DFT results

Q: What does GGA-PBEsol give for MgLaPtAu [R3m, rhombohedral] (remark: without LO-TO splitting)?
A: The ω_max(Γ) is 285 cm⁻¹.